[r2SCAN+rVV10] RuSn6Bi2 (P-62m) (remark: metallic, and in good metals electrons carry most of the heat): bulk-to-shear modulus ratio = 4.46, compressional wave velocity = 3.02 km/s, transverse sound velocity = 1.25 km/s, mean sound velocity v_m = 1.42 km/s, T_Debye = 142 K, minimum lattice thermal conductivity κ_min = 0.35 W m-1 K-1
[r²SCAN] Sc3AsS (Pnma): density of states at the Fermi level = 0.62 per eV per atom
[r2SCAN with HSE06 band edges] barite-type SrSO4, O_i, in the growth environment that most promotes this defect: defect formation energy at the valence band maximum (q = +2) = 1.55 eV, defect formation energy at the valence band maximum (q = +1) = 2.13 eV, defect formation energy at the valence band maximum (q = 0) = 3.60 eV, defect formation energy at the valence band maximum (q = -1) = 7.32 eV, defect formation energy at the valence band maximum (q = -2) = 10.81 eV
[r2SCAN with HSE06 band edges] Pt3Cu electrode on a-ZrO2 (remark: a learned potential made the glass; doubtful): hole Schottky barrier = 2.97 eV